| formula | space group | theory | result |
|---|---|---|---|
| orthorhombic BaSr3Cd4Bi4S2 | #38 | DFT-r2SCAN | volume of the conventional unit cell 901.9 Å³; number of formula units Z 2; volume per atom 32.21 Å³ |
| tetragonal BiCuOS | #129 | MACE-MPA-0 (machine-learned potential) | volume of the conventional unit cell 131.9 Å³; number of atoms in the cell 8; volume per atom 16.48 Å³ |
| CuInTe2 | P-4m2 | PBE+D3(BJ) | volume of the conventional unit cell 106.7 Å³; number of formula units Z 1; volume per atom 26.66 Å³ |
| rhombohedral ordered PbSe0.5Te0.5 | #166 | DFT-PBEsol | volume of the conventional unit cell (hexagonal axes, 12 atoms) 369.8 Å³; volume per atom 30.82 Å³ |
| antifluorite Rb2O | #225 | DFT-PBE | volume of the conventional unit cell (Z = 4) 323.9 Å³; volume per atom 26.99 Å³ |
| trigonal TiW2MoCo8 | #156 | EAM (force field) | volume of the conventional unit cell (12 atoms) 154.9 Å³ |
| triclinic CoNi5Ir | #1 | DFT-r2SCAN | volume of the conventional unit cell 78.40 Å³; number of atoms in the cell 7; volume per atom 11.20 Å³ |
| cubic Mg3CdO4 | #221 | DFT-r2SCAN | volume of the conventional unit cell 84.64 Å³; number of formula units Z 1; volume per atom 10.58 Å³ |
| orthorhombic ZnSiP2 | #43 | DFT-PBEsol | volume of the conventional unit cell (Z = 8) 599.4 Å³; volume per atom 18.73 Å³ |
| monoclinic TaNbN2 | #7 | RPBE | volume of the conventional unit cell 88.74 Å³; number of formula units Z 2; volume per atom 11.09 Å³ |
| Sr3Sc2S6 | I4/mmm | PET-MAD-S 1.6 (machine-learned potential) | volume of the conventional unit cell (Z = 2) 564.8 Å³ |
| Ba2Pd6GaAs | R-3m | DFT-r2SCAN | volume of the conventional unit cell (hexagonal axes) 657.5 Å³; number of atoms in the cell 30; volume per atom 21.92 Å³ |